DFT results

With r²SCAN, we obtain for tetragonal SrAg₄Al₄ (No. 87) a real part of the dielectric function at 633 nm of -3.0 and an optical dielectric constant (imaginary part, 633 nm) of 29.
With r²SCAN, we obtain for orthorhombic CuAu₆Al₂ (No. 69) a real part of the dielectric function at 633 nm of -17 and an optical dielectric constant (imaginary part, 633 nm) of 11.